Computed values

| compound | theory | remark | density [g/cm³] | Young's modulus [GPa] | mean coordination of the cations | mean bond length [Å] | formation energy [eV/atom] |
|---|---|---|---|---|---|---|---|
| a-Ga0.29Sn0.28In0.22Zn0.21O1.535 | r²SCAN+rVV10 | a learned potential made the glass | 6.141 | 114.649 | 5.094 | 2.029 | -1.802 |